Computed values

Q: What does r2SCAN + SOC give for monoclinic AgHP$_{2}$O$_{6}$ [C2/c]?
A: The valence spin splitting is 0.00 meV, the valence spin splitting coefficient α is 0.00 eV Å, the conduction spin splitting is 0.00 meV and the conduction spin splitting coefficient α is 0.00 eV Å.